First-principles data

cubic spinel zinc aluminum sulfide; DFT (r2SCAN); total spin moment per formula unit 0.00 μB
NaTi2VO6 (C2/m); r²SCAN+U (remark: the magnetic order is undecided); total spin moment per formula unit 2.0 μB
monoclinic Co₂Ni₄Pt₃ (C2/m); HISS; total spin moment per formula unit 9.06 μB
Lu6ZnIn5O18 (Cm); r²SCANh (remark: the magnetic order is undecided); total spin moment per formula unit 1.00 μB
Na4GeTe4 (P-421c); r²SCAN+rVV10; total spin moment per formula unit 0.00 μB
monoclinic GeIn₂NiO₆ (P2₁/c); r²SCAN+U; total spin moment per formula unit 0.00 μB
Cu5Al3Cr2O10 (C2/m); r²SCAN+U; total spin moment per formula unit 0.00 μB
Ag3PSe4 (I-42m); hybrid DFT (HSE06); total spin moment per formula unit 0.00 μB
cubic Ca₇Ce₈H₄₈InRe₈ (F4̄3m); DFT (r2SCAN) (remark: the magnetic order is undecided); total spin moment per formula unit 4.99 μB
rhombohedral Ge₂SeTe (R3m); r²SCANh; total spin moment per formula unit 0.00 μB
tetragonal LaNiPb (I4₁md); DFT (r2SCAN); total spin moment per formula unit 0.00 μB
tetragonal molybdenum(IV) oxide; DFT-PBEsol; total spin moment per formula unit 1.84 μB